Computed values

Compound	Space group	Method	Result
zinc-blende aluminum phosphide	F-43m	PET-OMat-S (machine-learned potential)	volume of the unit cell 167.1 Å³; number of formula units Z 4
LaMn2B2	I4/mmm	r2SCAN meta-GGA	volume of the unit cell (10 atoms) 145.5 Å³